DFT results

r2SCAN gives Rb4MgH6 (space group P4/mnc) a unit cell volume (22 atoms) of 493.9 Å³. PBEsol predicts that GaIn3PAs3 (space group #8) has a unit cell volume of 416.7 Å³ and a number of formula units Z of 2. PBEsol+D3(BJ) gives chalcopyrite CuGaSe2 (space group I-42d) a unit cell volume (16 atoms) of 340.8 Å³. r2SCAN predicts that CaHgSe2 (space group Pnnm) has a unit cell volume (Z = 2) of 223.8 Å³. PBEsol gives PtFe (space group #221) (remark: not the ground state) a unit cell volume of 27.31 Å³, a number of atoms in the cell of 2 and a volume per atom of 13.65 Å³. PET-OMat-S (machine-learned potential) gives Al4CuNi2 (space group #12) a unit cell volume (14 atoms) of 192.1 Å³. MACE-MPA-0 (machine-learned potential) gives CrGeO4 (space group #113) a unit cell volume (Z = 2) of 118.8 Å³ and a volume per atom of 9.900 Å³. PET-OMAD-S (machine-learned potential) gives hcp Ca a unit cell volume (2 atoms) of 81.24 Å³.